Calculated properties

## TiIr$_2$ (#65)
r2SCAN meta-GGA results
Ti–Ir nearest-neighbor distance: 2.65 Å

## chalcopyrite copper aluminum selenide, Si$_{\mathrm{Al}}$
r2SCAN with HSE06 band edges results
remark: further charges may be stable
zero-phonon energy for hole capture at a centre of charge -1: 1.70 eV
Franck–Condon shift for hole capture at charge -1: 0.61 eV
PL band maximum ħω_max for radiative capture of a VBM hole in charge state -1: 1.09 eV
photoluminescence linewidth at 300 K for recombination of a valence-band hole with the defect in charge state -1: 0.42 eV